DFT results

| Compound | Symmetry | Functional | Average volume of titanium atoms by Bader partitioning [Å3] | Average volume of aluminum atoms by Bader partitioning [Å3] |
|---|---|---|---|---|
| Ti3Al2 | R-3m | r2SCAN | 13.6 | 20.8 |